Computed values

* monoclinic Cr1 Fe1 V6 (No. 12): r2SCAN + spin-orbit coupling orbital moments (spins along b, Cr) -0.019 μB
* trigonal Br6 Cd1 Fe2 I2 (No. 147): r2SCAN + spin-orbit coupling orbital moments (spins along a, Fe) 0.113 μB
* orthorhombic Co1 Fe1 Ir1 V1 (No. 47): r2SCAN + spin-orbit coupling orbital moments (spins along a, Co) 0.075 μB
* Cr3RhIr4 (I4/mmm): r2SCAN + spin-orbit coupling orbital moments (spins along c, Rh) 0.042 μB, orbital moments (spins along a, Rh) 0.051 μB
* tetragonal Co3 Mg1 Zr2 (No. 123): r2SCAN + spin-orbit coupling orbital moments (spins along a, Zr) -0.003 μB
* Sc2Co2In (Cmmm): r2SCAN + spin-orbit coupling orbital moments (spins along b, Co) 0.057 μB, orbital moments (spins along c, Co) 0.052 μB
* monoclinic Se2 V1 (No. 12): r2SCAN + spin-orbit coupling orbital moments (spins along b, V) -0.025 μB
* monoclinic Br1 Se1 V1 (No. 12): r2SCAN + spin-orbit coupling orbital moments (spins along b, V) -0.019 μB, orbital moments (spins along b, Br) 0.002 μB, orbital moments (spins along [0.02 0 1], V) -0.011 μB, orbital moments (spins along [0.02 0 1], Br) 0.002 μB
* orthorhombic Cr2 Ir3 Rh3 (No. 47): r2SCAN + spin-orbit coupling orbital moments (spins along b, Cr) 0.035 μB, orbital moments (spins along a, Cr) 0.020 μB
* tetragonal Mn1 Nb1 Rh1 Ti1 (No. 99): r2SCAN + spin-orbit coupling orbital moments (spins along c, Ti) -0.005 μB, orbital moments (spins along a, Ti) -0.006 μB
* MnGeON (P4/nmm): r2SCAN + spin-orbit coupling orbital moments (spins along c, Mn) -0.012 μB
* tetragonal C1 Fe1 Pd1 Sc2 (No. 123): r2SCAN + spin-orbit coupling orbital moments (spins along c, Pd) 0.010 μB, orbital moments (spins along a, Pd) 0.007 μB
* tetragonal Co2 Cu1 N1 Ni1 (No. 123): r2SCAN + spin-orbit coupling orbital moments (spins along c, Ni) 0.025 μB, orbital moments (spins along c, Cu) 0.003 μB, orbital moments (spins along c, N) 0.004 μB, orbital moments (spins along a, Co) 0.071 μB
* tetragonal Al2 Co1 Cu2 Pd1 Ti2 (No. 115): r2SCAN + spin-orbit coupling orbital moments (spins along a, Co) 0.047 μB
* cubic Fe1 Mn1 V6 (No. 200): r2SCAN + spin-orbit coupling orbital moments (spins along a, V) -0.007 μB, orbital moments (spins along a, Fe) 0.034 μB
* TiCoPtZn (F-43m): r2SCAN + spin-orbit coupling orbital moments (spins along a, Pt) 0.008 μB